When cubic PrAlO3 is calculated with r2SCAN meta-GGA, the mean atoms-in-molecules (AIM) basin volume for Pr is 15.7 Å^3, the mean atoms-in-molecules (AIM) basin volume for Al is 3.0 Å^3 and the mean atoms-in-molecules (AIM) basin volume for O is 11.6 Å^3. When TaMn2Pt8 [#12] is calculated with r2SCAN meta-GGA, the mean atoms-in-molecules (AIM) basin volume for Ta is 11.5 Å^3, the mean atoms-in-molecules (AIM) basin volume for Mn is 10.1 Å^3 and the mean atoms-in-molecules (AIM) basin volume for Pt is 17.0 Å^3. When AlSbO4 [#109] is calculated with r2SCAN meta-GGA, the mean atoms-in-molecules (AIM) basin volume for Al is 3.3 Å^3, the mean atoms-in-molecules (AIM) basin volume for Sb is 8.7 Å^3 and the mean atoms-in-molecules (AIM) basin volume for O is 12.3 Å^3. When Li7N2At [#160] is calculated with r2SCAN meta-GGA, the mean atoms-in-molecules (AIM) basin volume for Li is 3.6 Å^3, the mean atoms-in-molecules (AIM) basin volume for N is 29.1 Å^3 and the mean atoms-in-molecules (AIM) basin volume for At is 56.9 Å^3. When FeRu2Ir9 [#123] is calculated with r2SCAN meta-GGA, the mean atoms-in-molecules (AIM) basin volume for Fe is 9.2 Å^3, the mean atoms-in-molecules (AIM) basin volume for Ru is 12.4 Å^3 and the mean atoms-in-molecules (AIM) basin volume for Ir is 14.8 Å^3. When Rb2MoO4 [Pnma] is calculated with r2SCAN meta-GGA, the mean atoms-in-molecules (AIM) basin volume for Rb is 26.6 Å^3, the mean atoms-in-molecules (AIM) basin volume for Mo is 11.2 Å^3 and the mean atoms-in-molecules (AIM) basin volume for O is 19.6 Å^3. We ran r2SCAN meta-GGA on Hf4FeGa3 [#25] and found that its mean atoms-in-molecules (AIM) basin volume for Hf is 15.9 Å^3, its mean atoms-in-molecules (AIM) basin volume for Fe is 19.1 Å^3 and its mean atoms-in-molecules (AIM) basin volume for Ga is 20.5 Å^3. We ran r2SCAN meta-GGA on ZrRh2 [#194] and found that its mean atoms-in-molecules (AIM) basin volume for Zr is 12.2 Å^3 and its mean atoms-in-molecules (AIM) basin volume for Rh is 18.0 Å^3. We ran r2SCAN meta-GGA on PdSn [#194] and found that its mean atoms-in-molecules (AIM) basin volume for Pd is 19.7 Å^3 and its mean atoms-in-molecules (AIM) basin volume for Sn is 20.5 Å^3. When Sc20Si12C [#10] is calculated with r2SCAN meta-GGA, the mean atoms-in-molecules (AIM) basin volume for Sc is 12.3 Å^3, the mean atoms-in-molecules (AIM) basin volume for Si is 30.1 Å^3 and the mean atoms-in-molecules (AIM) basin volume for C is 18.6 Å^3. We ran r²SCAN+U on CsTi(SO4)2 [#2] and found that its mean atoms-in-molecules (AIM) basin volume for Cs is 36.1 Å^3, its mean atoms-in-molecules (AIM) basin volume for Ti is 8.2 Å^3, its mean atoms-in-molecules (AIM) basin volume for S is 3.5 Å^3 and its mean atoms-in-molecules (AIM) basin volume for O is 16.2 Å^3. We ran r²SCAN+rVV10 on BaCaMgSb2 [#36] and found that its mean atoms-in-molecules (AIM) basin volume for Ba is 30.9 Å^3, its mean atoms-in-molecules (AIM) basin volume for Ca is 15.3 Å^3, its mean atoms-in-molecules (AIM) basin volume for Mg is 8.0 Å^3 and its mean atoms-in-molecules (AIM) basin volume for Sb is 55.6 Å^3. We ran r2SCAN meta-GGA on PrB2O4Cl [#2] and found that its mean atoms-in-molecules (AIM) basin volume for Pr is 17.1 Å^3, its mean atoms-in-molecules (AIM) basin volume for B is 1.5 Å^3, its mean atoms-in-molecules (AIM) basin volume for O is 14.1 Å^3 and its mean atoms-in-molecules (AIM) basin volume for Cl is 28.9 Å^3. We ran r²SCAN+rVV10 on BiCuSe3 [C2/m] and found that its mean atoms-in-molecules (AIM) basin volume for Bi is 27.8 Å^3, its mean atoms-in-molecules (AIM) basin volume for Cu is 13.3 Å^3 and its mean atoms-in-molecules (AIM) basin volume for Se is 30.2 Å^3. When C2H8N5O3P [#14] is calculated with r²SCAN+rVV10, the mean atoms-in-molecules (AIM) basin volume for C is 4.7 Å^3, the mean atoms-in-molecules (AIM) basin volume for H is 3.4 Å^3, the mean atoms-in-molecules (AIM) basin volume for P is 3.8 Å^3, the mean atoms-in-molecules (AIM) basin volume for O is 18.1 Å^3 and the mean atoms-in-molecules (AIM) basin volume for N is 15.4 Å^3. We ran r2SCAN meta-GGA on Nb2VB6 [#191] and found that its mean atoms-in-molecules (AIM) basin volume for Nb is 11.3 Å^3, its mean atoms-in-molecules (AIM) basin volume for V is 8.1 Å^3 and its mean atoms-in-molecules (AIM) basin volume for B is 8.0 Å^3. We ran r²SCAN+rVV10 on C12H8INO2 [Fdd2] and found that its mean atoms-in-molecules (AIM) basin volume for C is 10.7 Å^3, its mean atoms-in-molecules (AIM) basin volume for H is 5.9 Å^3, its mean atoms-in-molecules (AIM) basin volume for O is 16.0 Å^3, its mean atoms-in-molecules (AIM) basin volume for N is 7.1 Å^3 and its mean atoms-in-molecules (AIM) basin volume for I is 43.9 Å^3. When FeCu3 [R-3m] is calculated with r2SCAN meta-GGA, the mean atoms-in-molecules (AIM) basin volume for Fe is 11.6 Å^3 and the mean atoms-in-molecules (AIM) basin volume for Cu is 11.6 Å^3. We ran r2SCAN meta-GGA on Ca3MgCu3 [#11] and found that its mean atoms-in-molecules (AIM) basin volume for Ca is 20.9 Å^3, its mean atoms-in-molecules (AIM) basin volume for Mg is 10.5 Å^3 and its mean atoms-in-molecules (AIM) basin volume for Cu is 33.8 Å^3. When NiSi [C2/m] is calculated with r2SCAN meta-GGA, the mean atoms-in-molecules (AIM) basin volume for Ni is 12.2 Å^3 and the mean atoms-in-molecules (AIM) basin volume for Si is 11.8 Å^3. When Cu6PS5Br [#161] is calculated with r2SCAN meta-GGA, the mean atoms-in-molecules (AIM) basin volume for Cu is 13.7 Å^3, the mean atoms-in-molecules (AIM) basin volume for P is 10.3 Å^3, the mean atoms-in-molecules (AIM) basin volume for S is 20.5 Å^3 and the mean atoms-in-molecules (AIM) basin volume for Br is 29.9 Å^3. When (S8)3(PBr3) [#160] is calculated with r²SCAN+rVV10, the mean atoms-in-molecules (AIM) basin volume for P is 19.5 Å^3, the mean atoms-in-molecules (AIM) basin volume for S is 25.2 Å^3 and the mean atoms-in-molecules (AIM) basin volume for Br is 37.3 Å^3. We ran r²SCAN+U on Sr4CrNb3O12 [#229] and found that its mean atoms-in-molecules (AIM) basin volume for Sr is 16.2 Å^3, its mean atoms-in-molecules (AIM) basin volume for Cr is 7.6 Å^3, its mean atoms-in-molecules (AIM) basin volume for Nb is 9.2 Å^3 and its mean atoms-in-molecules (AIM) basin volume for O is 12.9 Å^3. When Li5CuS3 [#15] is calculated with r2SCAN meta-GGA, the mean atoms-in-molecules (AIM) basin volume for Li is 3.4 Å^3, the mean atoms-in-molecules (AIM) basin volume for Cu is 15.5 Å^3 and the mean atoms-in-molecules (AIM) basin volume for S is 33.8 Å^3.